tetragonal GaLa5Te8 (I-4, #82) by HSE06 + spin-orbit coupling → intrinsic σ/τ along the a axis at 900 K 0.0017 ×10¹⁸ per Ω m s, intrinsic σ/τ along c at 900 K 0.00078 ×10¹⁸ per Ω m s
TiVPd4 (Pmmm) by r²SCAN → net magnetic moment μ 0.00 μB per atom
trigonal FeO6Pt2 (P-31m, #162), at a temperature of 300 K by r²SCAN → third- to second-order force ratio F_3/F_2 in percent at classical thermal displacements 13, four-phonon scattering as a percentage of all scattering of heat-carrying phonons 7, 100 × κ_C/(κ_P + κ_C) 2
Ra2US4 (Pbam) by r2SCAN+rVV10 → electron DOS mass m_de 3.6 m0, effective DOS N_c (T = 300 K) 1.7e+20 cm^-3, splitting between the lowest CB and the next like-spin CB 0.00 eV, absolute energy difference between the majority- and minority-spin conduction band edges 0.80 eV, valence-band hole effective mass 3.3 m0, hole density-of-states effective mass 5.3 m0
Sr3SiO5 (P4/ncc), H substituting for O (5-fold site), 1 in 20 by HSE → calculated widest DOS gap near the Fermi level E_F 4.256 eV, calculated HOMO-LUMO energy gap ΔE_HL 0.609 eV, net spin magnetic moment per cell 1 μ_B, largest local spin magnetic moment μ_spin 0.069 μ_B
HfWS4 (C2/m), on the lattice of HfTiS4 by rev-vdW-DF2 → DOS within ~0.2 eV of E_F 0.609 states/eV per atom
TiPtGe(100) [F-43m] grown on zinc gallium telluride (001) [I-4], lattice match 2 by r2SCAN+rVV10 → interfacial work of separation 1.99 J/m^2, minimum interfacial distance 2.58 Å, interfacial dipole energy 0.131 eV
LaPt (Cmcm) by MACE-MPA-0 (a learned potential that was trained on PBE), at its own relaxed structure and not DFT's → cell volume per atom 25.6 Å^3/atom